We ran DFT-r2SCAN on Na₆InSn₂ (space group R3̄m) and found that its R at λ = 450 nm is 57 %, its R at λ = 550 nm is 45 %, its R at λ = 633 nm is 43 % and its R at λ = 650 nm is 43 %. We ran DFT-r2SCAN on K₃Nb₃O₆(BO₃)₂ (space group P31m) and found that its highest phonon frequency ω_max is 1408 cm-1, its highest zone-centre LO frequency is 1408 cm-1, its arithmetic mean of the phonon frequencies is 409 cm-1, its Debye temperature from the mean lattice vibrational frequency is 785 K, its largest phonon band gap is 156 cm-1 and its zero-point energy correction is 76.1 meV per atom. We ran GW (G₀W₀@HSE06) on ZnBi₂F₈ (space group C2/m) and found that its calculated direct gap Eg,dir is 7.804 eV. We ran DFT-HSE06 on CaMg₅As₄ (space group P3̄m1) and found that its calculated Eg is 1.67 eV. When a (110) slab of Bi₁₂SnO₂₀ (space group I23) (outermost layer a half-occupied layer of Bi, subsurface 3 O, from the bulk band edges) is calculated with DFT-HSE06, the surface EA is 2.63 eV. When Mg2(SO4)S (space group C2/m) is calculated with r2SCAN+rVV10, the crystallographic density Dx is 2.75 g cm⁻³, the formation energy ΔEcp relative to the most competing phases is 125 meV per atom and the E_coh per atom is 4.62 eV per atom. We ran r2SCAN with HSE06 band edges on the Moᵢ defect in beta-magnesium molybdate and found that its E(4+/5+) - E_VBM is 0.72 eV, its E_CBM - E(4+/5+) is 4.47 eV, its E(3+/4+) - E_VBM is 1.48 eV and its E_CBM - E(3+/4+) is 3.71 eV. When C₃₀H₃₂N₂ (space group P1̄) is calculated with r2SCAN+rVV10, the avg. Bader charge (C) is 0.04 e, the avg. Bader charge (H) is 0.03 e and the avg. Bader charge (N) is -1.05 e. We ran r2SCAN+rVV10 on a-Ge–Te–Se (14 at.% Ge, 39 at.% Te and 47 at.% Se) (remark: a learned potential made the glass; this method failed its lab check; its conductivities tend to be low) and found that its κAF at 300 K is 0.130 W/m·K and its thermal diffusivity (300 K) is 0.108 mm²/s. When YZr (space group Pbcm) is calculated with DFT-r2SCAN, the elastic modulus c44 is 27.9 GPa, the elastic modulus c55 is 35.9 GPa and the elastic modulus c66 is 33.4 GPa. We ran rev-vdW-DF2 on In5Ga3Se8 (space group P3m1) (remark: doubtful: the gap is so narrow that the bands may be inverted) and found that its hole effective mass (harmonic mean over directions) is 0.111 m_e. When MnFe6Sc4GaO18 (space group P21/c) is calculated with r2SCAN+U+rVV10, the energy lowering from the most stable collinear to a non-collinear spin structure is 11.3 meV per magnetic atom, the frozen-geometry noncollinear (NCL) energy gain is 9.0 meV per magnetic atom, the noncoplanar stabilization energy relative to the most stable coplanar or collinear spin configuration is 0.0 meV per magnetic atom, the energy gain ΔE of the lowest spin order identified, collinear or noncollinear, vs. the candidate's own order is 11.3 meV per magnetic atom, the angle between the closest noncollinear magnetic moments is 126 degrees and the net moment per magnetic atom from an unconstrained noncollinear calculation is 0.42 Bohr magnetons. We ran DFT-HSE06 on C4H6CuN8 (space group P21/c) and found that its calculated direct band gap is 4.03 eV. We ran DFT-r2SCAN on BaAgGe2 (space group Cmcm) and found that its R at λ = 450 nm is 42 %, its R at λ = 550 nm is 43 %, its R at λ = 633 nm is 47 % and its R at λ = 650 nm is 48 %. We ran r2SCAN+rVV10 on a vertical GaSe/HfNBr heterostructure of monolayers and found that its interlayer binding energy is 12.9 meV/Å², its vertical distance between the layers is 3.63 Å and its interfacial dipole is 0.0437 eV. We ran r2SCAN+rVV10 on CaEu₂I₆ (space group P3̄1m) and found that its Eu-site μ_spin magnitude (incl. SOC) is 6.91 Bohr magnetons and its net spin moment with SOC is 13.96 μB per formula unit. When the Re_Hf defect in a-HfSiO (atomic ratio Hf:Si:O = 16.7:16.7:66.7) (site average) is calculated with DFT-HSE06 (remark: this method missed its lab check; a learned potential made the glass; often inside a band), the unrelaxed charge transition level from E_VBM, +2 → +3 in the +2 geometry is -0.14 eV and the vertical trap depth below the conduction band edge for q = +2 → +3 is 6.08 eV. We ran r2SCAN+rVV10 with HSE06 band edges on the Li_Hg defect in AgHg₂AlTe₄ (space group I4̄2m) and found that its acceptor ionization energy (-/0) is 0.02 eV and its E_CBM - E(-/0) is 0.95 eV. When CsTaAsPO₈ (space group Cm) is calculated with DFT-HSE06 (remark: doubtful: the cell and its end members may not have kept one structure), the energy of mixing ΔE_mix (reference states: CsTaP₂O₈ and CsTaAs₂O₈, both in space group C2/m) is 5.554 meV per atom. We ran DFT-r2SCAN on Mn3NiPd4 (space group Fmmm) and found that its elastic modulus c11 is 237 GPa, its elastic modulus c12 is 134 GPa, its elastic modulus c13 is 69.4 GPa, its elastic modulus c22 is 203 GPa, its elastic modulus c23 is 130 GPa and its elastic modulus c33 is 240 GPa. When La₂RuP (space group Amm2) is calculated with BEEF-vdW, the volume is 24.2 Å^3/atom. We ran DFT (LDA) on Ge5S2Te3 (space group Cm) and found that its lowest ω_opt(Γ) (< 0 if imaginary) is 46.50 cm-1. We ran r2SCAN with HSE06 band edges on the Se_S defect in ZrP₂S₆ (space group P4₂/m) (4j position, fractional coordinates 0.18, 0.84, 0, at the defect's most favourable allowed chemical potentials) and found that its formation energy in the +2 charge state with the Fermi level at the valence band maximum is -0.32 eV, its formation energy in the 0 charge state with the Fermi level at the valence band maximum is -0.02 eV, its formation energy in the -1 charge state with the Fermi level at the valence band maximum is 2.81 eV and its formation energy in the -2 charge state with the Fermi level at the valence band maximum is 5.41 eV. In experiments on MgTe (P63mc), the band gap is 3.49 eV (β, wurtzite, direct). We ran HSEsol on wurtzite magnesium telluride (space group P6₃mc) and found that its calculated maximum gap around the Fermi energy is 3.169 eV and its calculated energy separation between the highest filled and lowest empty states is 3.169 eV. We ran r2SCAN+rVV10 on Ba₃Mg₂Sb₄ (space group C2/m) (temperature: 600 K) (remark: metallic, and in good metals electrons carry most of the heat; the lattice part leaves out scattering by electrons, so may be too high) and found that its κL ∥ a (within one 100 nm grain) is 0.79 W/m·K, its b-axis lattice thermal conductivity of a single 100 nm grain is 0.99 W/m·K and its lattice thermal conductivity κL of an individual 100 nm crystallite along the c axis is 0.77 W/m·K. We ran DFT-PBEsol on Ba₂Ca₂O₂SeTe (space group P3m1) and found that its E_form is -2.20 eV per atom. We ran DFT-r2SCAN on Ta₃Ga₂ (space group P4/mbm) and found that its magnetic moment is 0.00 μB/atom. We ran DFT-r2SCAN on Ca₂Pt₄ZnSi₃ (space group P4̄m2) and found that its interband ε2 at 0.5 eV is 90, its interband ε2 at 0.75 eV is 54, its interband ε2 at 1 eV is 35, its interband ε2 at 1.25 eV is 23, its interband ε2 at 1.5 eV is 18 and its interband ε2 at 2 eV is 12. We ran DFT-PBEsol on CaY₂TiO₆ (space group R3) (using the CaIn₂TiO₆ cell parameters) and found that its lowest ω_opt(Γ) (< 0 if imaginary) is 158.8 cm-1, its ⟨ε∞⟩ is 4.622, its isotropically averaged refractive index n(λ → ∞) is 2.150 and its birefringence n∥ − n⊥ relative to the optic axis is -0.053. We ran DFT-HSE06 on neodymium hydroxysulfate (space group P2₁/c) (remark: 4f levels left out) and found that its calculated direct band gap is 7.63 eV. When Ti3Se5S (space group P31m) is calculated with rVV10, the E_form is -1.14 eV per atom. We ran r2SCAN+rVV10 on RaAs₃ (space group C2/m) and found that its DOS at the Fermi level is 0.038 per eV per atom.